Calculated properties

Task: estimate the r2SCAN+rVV10 result for amorphous 68Ta2O5–32Al2O3 (mol%) (remark: a learned potential made the glass).
Answer: phonon entropy Sph (T = 300 K) 2.24 k_B per atom and phonon zero-point energy 77.0 meV/atom

Q: What does r2SCAN give for amorphous Fe57B25Hf18 (remark: a learned potential made the glass)?
A: The phonon entropy Sph (T = 300 K) is 3.18 k_B per atom and the phonon zero-point energy is 48.1 meV/atom.

Q: What does r2SCAN+rVV10 give for amorphous Ta50Bi30Ti20 oxide (remark: a learned potential made the glass)?
A: The phonon entropy Sph (T = 300 K) is 2.65 k_B per atom and the phonon zero-point energy is 66.6 meV/atom.

Task: estimate the r2SCAN+rVV10 result for amorphous In59Sn41 oxide (remark: a learned potential made the glass).
Answer: phonon entropy Sph (T = 300 K) 2.56 k_B per atom and phonon zero-point energy 63.8 meV/atom

Task: estimate the r2SCAN+rVV10 result for amorphous Ge10As5Te85 (remark: a learned potential made the glass).
Answer: phonon entropy Sph (T = 300 K) 6.00 k_B per atom and phonon zero-point energy 18.1 meV/atom

Q: What does r2SCAN+rVV10 give for amorphous 50Bi2O3–50La2O3 (mol%) (remark: a learned potential made the glass)?
A: The phonon entropy Sph (T = 300 K) is 3.46 k_B per atom and the phonon zero-point energy is 47.4 meV/atom.

Q: What does r2SCAN+rVV10 give for amorphous Hf0.6Y0.22Al0.18O1.309N0.327 (remark: a learned potential made the glass)?
A: The phonon entropy Sph (T = 300 K) is 2.37 k_B per atom and the phonon zero-point energy is 69.5 meV/atom.

Task: estimate the r2SCAN+rVV10 result for amorphous 66SnO2–29ZnO–5SiO2 (mol%) (remark: a learned potential made the glass).
Answer: phonon entropy Sph (T = 300 K) 2.43 k_B per atom and phonon zero-point energy 68.2 meV/atom

Task: estimate the r2SCAN+rVV10 result for amorphous Si61Li25B14 oxide (remark: a learned potential made the glass).
Answer: phonon entropy Sph (T = 300 K) 1.72 k_B per atom and phonon zero-point energy 103 meV/atom

Q: What does r2SCAN+rVV10 give for amorphous Si94N6 at 2.399 g/cm³ (remark: a learned potential made the glass)?
A: The phonon entropy Sph (T = 300 K) is 2.39 k_B per atom and the phonon zero-point energy is 62.5 meV/atom.

Q: What does r2SCAN give for amorphous Fe65B17P13Zr5 (remark: a learned potential made the glass)?
A: The phonon entropy Sph (T = 300 K) is 3.05 k_B per atom and the phonon zero-point energy is 49.3 meV/atom.

Q: What does r2SCAN+rVV10 give for amorphous Sn31Ge28In22Ga19 oxide (remark: a learned potential made the glass)?
A: The phonon entropy Sph (T = 300 K) is 2.37 k_B per atom and the phonon zero-point energy is 70.8 meV/atom.

Q: What does r2SCAN+rVV10 give for amorphous Hf0.6Y0.3Al0.1O0.72N0.72 (remark: a learned potential made the glass)?
A: The phonon entropy Sph (T = 300 K) is 2.48 k_B per atom and the phonon zero-point energy is 67.2 meV/atom.

Q: What does r2SCAN+rVV10 give for amorphous Ge21Sb13Te66 (remark: a learned potential made the glass)?
A: The phonon entropy Sph (T = 300 K) is 5.85 k_B per atom and the phonon zero-point energy is 18.8 meV/atom.

Task: estimate the r2SCAN+rVV10 result for amorphous 86.4ZrO2–13.6Ta2O5 (mol%) (remark: a learned potential made the glass).
Answer: phonon entropy Sph (T = 300 K) 2.29 k_B per atom and phonon zero-point energy 69.4 meV/atom

Task: estimate the r2SCAN+rVV10 result for amorphous Si67N33 (ρ = 2.723 g/cm³) (remark: a learned potential made the glass).
Answer: phonon entropy Sph (T = 300 K) 1.77 k_B per atom and phonon zero-point energy 86.9 meV/atom